Calculated properties

According to SOGGA, Ti₃VC₃ [#63] has a unit cell volume of 302.6 Å³ and a number of formula units Z of 4. According to DFT-PBEsol, V₄CoNi₄ [#139] has a unit cell volume of 204.0 Å³ and a number of atoms in the cell of 18. According to DFT-PBEsol, MoPtAu [#65] has a unit cell volume of 187.2 Å³ and a number of formula units Z of 4. According to optB86b-vdW, SbTeI [#12] has a unit cell volume (12 atoms) of 423.5 Å³. According to DFT (r2SCAN), CaY₂O₂ [#139] has a unit cell volume of 263.2 Å³ and a number of atoms in the cell of 10. At the DFT (r2SCAN) level, NbVAs [Pnma] shows a unit cell volume of 182.0 Å³ and a number of formula units Z of 4. At the r²SCAN+rVV10 level, GeSb₂S₂Te₂ [#160] shows a unit cell volume (hexagonal axes, Z = 3) of 569.2 Å³. At the r²SCAN+rVV10 level, C₃₄H₂₄N₆O₁₀Zn₂ [#2] shows a unit cell volume of 747.8 Å³ and a number of formula units Z of 1.